Computed values

We ran r²SCAN+rVV10 on La2NiSnS6 in Cc and found that its unit-cell volume is 1694 Å³, its number of atoms in the cell is 80 and its volume per atom is 21.18 Å³. When B2AlN3 in Cm is calculated with MACE-MPA-0 (machine-learned potential), the unit-cell volume is 178.4 Å³ and the number of formula units Z is 4. When Be$_{3}$SiAs$_{2}$Se$_{2}$ in Pmc2$_{1}$ is calculated with r²SCAN, the unit-cell volume (16 atoms) is 289.8 Å³ and the volume per atom is 18.11 Å³. We ran PBEsol on PbSi$_{3}$Ge$_{4}$ in P3m1 and found that its unit-cell volume (16 atoms) is 374.4 Å³. When Cd$_{6}$SSe$_{4}$Te in P3m1 is calculated with MACE-MPA-0 (machine-learned potential), the unit-cell volume is 367.9 Å³ and the number of atoms in the cell is 12. When Rb$_{2}$KIrCl$_{6}$ in I4/m is calculated with LDA, the unit-cell volume (20 atoms) is 519.0 Å³. When Ag$_{5}$BiS$_{4}$ in Immm is calculated with r²SCAN, the unit-cell volume (Z = 2) is 432.0 Å³. When Sc$_{3}$GaN in Pm$\bar{3}$m is calculated with rev-vdW-DF2, the unit-cell volume (Z = 1) is 82.89 Å³. We ran HSE06 on AgCuHgGeS4 in I-4 and found that its unit-cell volume is 346.6 Å³, its number of atoms in the cell is 16 and its volume per atom is 21.66 Å³. We ran r²SCAN+SOC on Zn$_{5}$SnSi in P4/mmm and found that its unit-cell volume is 121.5 Å³ and its number of atoms in the cell is 7. We ran PBE+D3(BJ) on TaSTe in P$\bar{6}$m2 and found that its unit-cell volume (Z = 2) is 129.1 Å³. When Sn$_{3}$C$_{6}$Si$_{5}$ in R3m is calculated with r²SCAN, the unit-cell volume (hexagonal axes) is 624.1 Å³ and the number of formula units Z is 3. We ran PET-OMat-S (machine-learned potential) on ZrTiIr in Imma and found that its unit-cell volume is 211.4 Å³ and its number of formula units Z is 4. When GaPbO2 in P63/mmc is calculated with MACE-MPA-0 (machine-learned potential), the unit-cell volume is 154.9 Å³ and the number of atoms in the cell is 8. We ran SevenNet-0 (machine-learned potential) on hexagonal diamond (C) and found that its unit-cell volume is 22.90 Å³ and its number of atoms in the cell is 4. We ran PET-OMat-S (machine-learned potential) on Pb2SSe in P4/mmm and found that its unit-cell volume (4 atoms) is 114.4 Å³ and its volume per atom is 28.61 Å³. We ran PBEsol on Ca$_{3}$TiCAs$_{2}$ in P$\bar{6}$m2 and found that its unit-cell volume is 156.2 Å³ and its number of formula units Z is 1. When Sr$_{5}$N$_{2}$Se$_{2}$ in C2/m is calculated with r²SCAN, the unit-cell volume is 476.2 Å³ and the number of atoms in the cell is 18. We ran HSE06 on La$_{2}$CuTi$_{2}$O$_{8}$ in Cmmm and found that its unit-cell volume is 306.0 Å³, its number of formula units Z is 2 and its volume per atom is 11.77 Å³. When Sn$_{2}$Si$_{5}$C in P3m1 is calculated with MACE-MPA-0 (machine-learned potential), the unit-cell volume is 166.7 Å³ and the number of atoms in the cell is 8. When delta-HfN is calculated with LDA, the unit-cell volume is 89.03 Å³, the number of formula units Z is 4 and the volume per atom is 11.13 Å³. We ran HSE06+D3 on Hf$_{2}$ZrS$_{2}$Se$_{4}$ in C2/m and found that its unit-cell volume is 447.2 Å³, its number of atoms in the cell is 18 and its volume per atom is 24.84 Å³. We ran r²SCAN+rVV10 on ReO$_{3}$ in P4/mmm and found that its unit-cell volume (Z = 1) is 53.19 Å³ and its volume per atom is 13.30 Å³. When La$_{2}$Rh$_{3}$C$_{2}$ in P2/m is calculated with r²SCAN, the unit-cell volume (Z = 1) is 125.3 Å³.